First-principles data

Tb2PtSn in P21/m, (010) surface by the study of adsorption in the RPA (on RPBE's orbitals and structures) => RPA site-preference energy of CO (top minus best other site) 0.57 eV